Simulation summary

| Formula | Symmetry | Functional | Remark | Total spin moment [μB/formula unit] |
|---|---|---|---|---|
| A15 IrTi3 | - | PBE0 | - | 0.2 |
| intermetallic YCo9Zn2 | No. 127 | r2SCAN | - | 14.69 |
| intermetallic Mo3Co2Ni | No. 187 | OFR2 | another spin order may be lower | 1.06 |
| Heusler SnCaLi2 | - | r2SCAN | - | 0.00 |
| Mo3Cu2TeS4 | No. 191 | r2SCAN | the magnetic order is undecided | 1.48 |
| PrCoGe | P4/nmm | r2SCAN | 4f moments left out | 0.00 |
| ZrSiSe4 | No. 142 | r2SCAN+rVV10 | - | 0.00 |
| intermetallic Ti4MoIr3 | No. 139 | r2SCAN | - | 0.00 |
| Ge2TeI2 | P-3m1 | vdW-DF-cx | - | 0.00 |
| LuAl3Se6 | P-31c | r2SCAN+rVV10 | - | 0.00 |
| EuRu2C2 | Fddd | PBE+U | - | 7.00 |
| Li2MgPb | F-43m | r2SCAN | - | 0.00 |
| NaLiB12C2 | Pm | r2SCAN | - | 0.00 |
| La4Ru | C2/m | r2SCAN | - | 0.00 |
| Co7Ni3 | C2/m | PBEsol | another spin order may be lower | 13.30 |
| gadolinium copper oxide Gd2CuO4 | No. 139 | r2SCAN | - | 0.00 |
| Nb3Ta5Ti8Al8O48 | No. 1 | r2SCAN | - | 0.00 |
| HfFeAs | P-62m | HSE06 | not the ground state | 2.65 |
| LaNb3WO12 | Pm | r2SCAN | - | 0.00 |
| intermetallic CoNiAg | No. 107 | PBEsol | another spin order may be lower | 2.3 |
| Ac2O2Te | No. 139 | r2SCAN+rVV10 | - | 0.00 |
| KLi3Fe4F12 | Pm | PBE+U | - | 0.00 |
| WNa3O3N | No. 31 | r2SCAN | - | 0.00 |
| barium gold germanide BaAu3Ge | No. 107 | r2SCAN | - | 0.00 |